First-principles data

* I-42d CdSnP2(100) on F-43m BeTe(100), fit 2: r²SCAN+rVV10 (remark: not checked against measurements) valence offset (film less substrate) -0.52 eV, conduction offset (film less substrate) -1.72 eV
* MnRuV₆ [Amm2, #38]: DFT-r2SCAN elastic constant (C55) 122 GPa
* h-BN [P6₃/mmc, #194], Be–N defect pair (BeB–NB): PBE0 binding energy (positive if they attract) (Be_B(0) + N_B(+1) → Be_B–N_B(+1)) 2.37 eV, binding energy (positive if they attract) (Be_B(-1) + N_B(+1) → Be_B–N_B(0)) 1.54 eV, binding energy (positive if they attract) (Be_B(-1) + N_B(0) → Be_B–N_B(-1)) 0.24 eV
* monolayer GaSe on NbSe2: r²SCAN+rVV10 unrelaxed work of separation 0.254 J/m², spacing 3.44 Å, work function of the contact 5.792 eV, change of vacuum level on adding the sheet -0.344 eV
* zircon-type O₄PSc [I4₁/amd, #141], Mn on the Sc site (MnSc): r²SCAN with HSE06 band edges transition level above valence band (+1/0) 1.07 eV, transition level below conduction band (+1/0) 5.62 eV, transition level above valence band (0/-1) 2.05 eV, transition level below conduction band (0/-1) 4.65 eV
* CaC2 [I4/mmm]: DFT-r2SCAN (remark: doubtful: it includes the strain energy of another functional's geometry) formation energy -0.2 eV per atom; vs lab value: formation enthalpy = -59.8 kJ/mol (C11, 298 K)
* CCr₂Ga [P6₃/mmc, #194]: r²SCAN+D3 formation energy -0.1 eV per atom
* K₃SbSc₂Te₆ [C2/m, #12]: r²SCAN+rVV10 shifted to the HSE06 gap refractive index at long wavelengths 2.88, electronic permittivity 8.31, refractive index at 589 nm 3.65, birefringence at long wavelengths 0.387, birefringence at 589 nm 1.047, onset of direct absorption at 1 per μm 2.29 eV
* VZn₆ [Fm3̄m, #225]: DFT-r2SCAN interband ε2 (0.5 eV) 17, interband ε2 (0.75 eV) 26, interband ε2 (1 eV) 37, interband ε2 (1.25 eV) 25, interband ε2 (1.5 eV) 17, interband ε2 (2 eV) 13
* Fr₂INa [P4/mmm, #123]: r²SCAN+rVV10 states at the Fermi level per eV per atom of its element (I 5p) 0.041
* La2TaIr4Ge3 [P-4m2]: DFT-r2SCAN (remark: metallic, and in good metals electrons carry most of the heat) bulk over shear modulus 3.00, longitudinal sound speed 4.35 km/s, transverse sound speed 2.09 km/s, mean sound speed 2.35 km/s, Debye temperature 262 K, minimum lattice thermal conductivity 0.66 W/(m K)
* SeTeW [C2/m, #12], 600 K: r²SCAN+rVV10 frequency below which heat is carried (50%) 47 cm-1, frequency below which heat is carried (90%) 102 cm-1
* Ru2I5Br [Amm2]: r²SCAN+rVV10 field gradient Vzz (Ru) 14.0 ×10²¹ V/m², field gradient's asymmetry (Ru) 0.12, quadrupole coupling size (Ru) 156 MHz, highest NQR line (Ru) 46.6 MHz, field gradient Vzz (Br) -43.2 ×10²¹ V/m², field gradient's asymmetry (Br) 0.11
* Ba₂BiInO₆ [C2/m, #12]: DFT-r2SCAN formation energy -2.1 eV per atom
* MgCu6Si2 [P4/mmm]: DFT-r2SCAN interband ε2 (3 eV) 12, interband ε2 (5 eV) 6.1
* a-Al₀.₃₆Si₀.₃₄Y₀.₃O₁.₄₁N₀.₁₇: DFT-r2SCAN (remark: a learned potential made the glass) static dielectric constant 9.654